r²SCAN run on orthorhombic Mn2Co5Si [No. 55] (remark: doubtful: the cells may differ in a second way, such as a distortion that only some of them made, so their differences needn't come from the stated change) finished: formation energy = -0.18 eV/atom